Co1 Nb1 O6 Sr2 (Fm-3m) by r2SCAN+U => magnetic moment 0.00 μB/formula unit
Al1 Au1 Pt2 (P4/mmm) by r2SCAN => magnetic moment 0.00 μB/formula unit
Co5 Ta5 Ti1 W1 (Cm) by PBEsol (remark: not the ground state) => magnetic moment 6.41 μB/formula unit
Co3 Li2 O6 (C2/m) by r2SCAN (remark: the magnetic order is undecided) => magnetic moment 0.00 μB/formula unit
Mg1 Ni1 O9 Ti3 Zn1 (P3) by r2SCAN+U (remark: the magnetic order is undecided) => magnetic moment 0.00 μB/formula unit
Cd1 F5 Ga1 (C2/c) by HSEsol => magnetic moment 0.00 μB/formula unit
Co7 Ge6 V4 (Im-3m) by r2SCAN (remark: another spin order may be lower) => magnetic moment 11.14 μB/formula unit
B2 C2 La1 Ni2 (I4/mmm) by PBE => magnetic moment 0.00 μB/formula unit